| formula | symmetry | system | theory | remark | result |
|---|---|---|---|---|---|
| cubic Sc2Co21B6 | Fm-3m, cubic | dilute Cu dopant | DFT (r2SCAN) | it replaces Co | solution energy at the solubility limit 0.20 eV; volume change -0.4 Å³ per solute atom |
| Ge4Si9C | Cm | - | mBEEF | - | density of electronic states g(E) within roughly 0.4 eV on either side of the Fermi level 0.052 states/eV per atom |
| tetragonal Co2Pd2Fe3 | I4mm, tetragonal | - | PBEsol+DMFT | - | largest screened d-shell local moment in the paramagnetic phase 2.489 μB; maximum equal-time d-shell moment 2.739 μB |
| PbO | Imm2 | - | r2SCAN+rVV10 | - | electron effective mass along b 0.27 m₀; electron mass parallel to the a-axis 0.33 m₀; m_e* along c 0.48 m₀ |
| orthorhombic YCoNi(211) | Imma, orthorhombic | - | DFT (r2SCAN) | - | work function φ 3.38 eV |
| Nb2MoAl | P42/mmc | - | LAK | doubtful: it includes the strain energy of another functional's geometry | ΔE_f -0.18 eV atom⁻¹ |
| rhombohedral Zr3TaCo8 | R3m, rhombohedral | - | DFT (r2SCAN) | - | magnetic moment at the Ta site -0.11 μB |
| tetragonal Nb4MoSn2Si | I4/mcm, tetragonal | - | DFT (r2SCAN) | - | ρλ along the worst axis 21.3 ×10⁻¹⁶ Ω m² |
| orthorhombic SrNiPdGa5 | Imm2, orthorhombic | - | DFT (r2SCAN) | - | elastic modulus c11 138 GPa; elastic modulus c12 60.0 GPa; elastic modulus c13 30.1 GPa; elastic modulus c22 144 GPa; elastic modulus c23 55.8 GPa; elastic modulus c33 135 GPa |
| tetragonal Rh4Zn2GaGe | P4/mmm, tetragonal | - | DFT (r2SCAN) | - | ΔE_f -0.63 eV atom⁻¹ |
| hexagonal Hf2Zr3Pt3 | P6_3/mcm, hexagonal | - | r2SCAN with the coupling to phonons | - | Sommerfeld constant γ from r2SCAN 27.14 mJ/(mol K²) |
| hexagonal Os(10-11)/orthorhombic YScO3(110) junction | - | - | r2SCAN+rVV10 | this method failed a lab check: work of separation | interface separation energy 1.85 J m⁻² |